DFT results

Task: estimate the PBE+D3 result for ZnMgTe2 in P-4m2, #115.
Answer: volume 31.4 Å^3/atom